DFT results

## Mg-Pt-Zn compound MgPtZn (F-43m)
HISS results
unit cell volume: 224.6 Å³
number of formula units Z: 4

## α-V2O5 (Pmmn)
PET-OMat-S+D3(BJ) (machine-learned potential) results
unit cell volume: 181.4 Å³
number of atoms in the cell: 14

## calcium magnesium silicide (P4/nmm)
DFT-r2SCAN results
unit cell volume (Z = 2): 139.8 Å³
volume per atom: 23.30 Å³

## wurtzite cadmium(II) telluride
DFT-PBE results
unit cell volume (4 atoms): 145.1 Å³